r2SCAN predicts that potassium lanthanum sulfide(11-20) surface (#166) (12.7-Å-thick slab) has a calculated lowest direct band-gap energy E_dir of 2.726 eV. Boltzmann equation in r2SCAN predicts that Mg2GaPN4 (Pmn21) has a proportion of the phonon thermal conductivity due to interband tunnelling at 300 K in r2SCAN of 0.49 %, a lattice thermal conductivity anisotropy ratio κ_max/κ_min at 300 K (BTE, r2SCAN) of 1.53, a lowest directional κL at 300 K (r2SCAN, phonon BTE) of 33.05 W/m-K, a mean phonon Γ/ω (r2SCAN, 300 K) of 0.6 % and an average lattice thermal conductivity at 300 K from the Boltzmann transport equation with r2SCAN of 43.46 W/m-K. r2SCAN predicts that Ba2Mg(OH)6 (#14) has a volume of 10.4 A^3/atom. r2SCAN predicts that RbEuCr2O8 (C2/m) has an energy above the ground-state hull of 0.0 meV/atom, a crystal binding energy relative to isolated atoms of 4.97 eV/atom and a mass density of 3.52 g/cm^3. r2SCAN predicts that monoclinic silver monoxide has a modulus of elasticity in shear of 20 GPa and a Young's modulus of 55 GPa. HSE06 predicts that a N atom occupying an O lattice site next to interstitial Li (N_O–Li_i) in zincite (zinc(II) oxide) (remark: shallow levels aren't counted) has a lowest stable net charge of 0 e. r2SCAN gives BeCdSe2 (#8) ((010)-plane biaxial strain: -1.5%) a lowest zone-centre optic mode frequency (negative when imaginary) of 38.25 cm-1, a one-third of the trace of the high-frequency dielectric tensor of 6.142 and a polarization-averaged long-wavelength refractive index of 2.478. r2SCAN predicts that Sc4Co3Au (#123) has a N(EF) including spin-orbit coupling of 0.36 per eV per atom.